Simulation summary

Ta4Co5As5 (tantalum cobalt arsenide) [I-4, #82], oxygen atom occupying an arsenic lattice site (O_{As}), 2c position, (x, y, z) = (0, 0.5, 0.25), growth chemical potentials minimizing the defect's E_form by r2SCAN with HSE06 band edges → formation energy (EF = Eg/2) 5.10 eV
Zn2GeSiN4 [P21], electrons by HSE06 + SOC → absolute Seebeck coefficient S(T = 300 K) at doping level N = 1e+18 cm⁻³ -332 μV K⁻¹, absolute Seebeck coefficient S(T = 300 K) at doping level N = 1e+19 cm⁻³ -151 μV K⁻¹, absolute Seebeck coefficient S(T = 300 K) at doping level N = 1e+20 cm⁻³ -41 μV K⁻¹